First-principles data

Within r²SCAN, Mn5Si3-type Ta₅Si₃ is found to have a net magnetic moment of 0.3 μB/formula unit. TlSbS₂ in R-3m, #166 was studied in r2SCAN+rVV10, where its magnetic moment equals 0.00 μB per formula unit. Within r²SCAN, MnCoPt₆ in P4/mmm, #123 (remark: other calculations of this phase find no net moment) is found to have a magnetic moment of 8.17 μB/formula unit. LaNb₈O₁₄ in Pbam, #55 was studied in r²SCAN, where its net magnetic moment equals 0.00 μB per formula unit. chalcopyrite LiGaTe₂ was studied in HSE06, where its net magnetic moment equals 0.00 μB/formula unit. Within r²SCAN, Ca₂LuVO₆ in P2₁/c, #14 is found to have a magnetic moment of 0.00 μB per formula unit. Within r²SCAN, CaNi₉Rh₃Ge₂As₅ in Pm, #6 is found to have a magnetic moment per formula unit of 0.00 μB. Ti₃₅Nb in P-6m2, #187 was studied in r²SCAN, where its magnetic moment equals 0.00 μB per formula unit.